{"compound": "Ca7Sb3O2", "space_group": "I4/mmm", "system": "on the lattice of Ca7Bi3O2", "method": "HISS", "DOS within ~0.4 eV of EF [states/eV per atom]": 0.326}
{"compound": "Fe2Co3PdPt", "space_group": "#8", "method": "AM05", "DOS within ~0.4 eV of EF [states/eV per atom]": 1.106, "near-EF spin polarization [%]": -51.21, "largest local magnetic moment (spin contribution) [μB]": 2.675}
{"compound": "B2 PdIn", "method": "HISS", "DOS within ~0.4 eV of EF [states/eV per atom]": 0.258}
{"compound": "Ba3SrNi2Bi2O12", "space_group": "#115", "method": "DFT-r2SCAN", "DOS within ~0.4 eV of EF [states/eV per atom]": 0.175}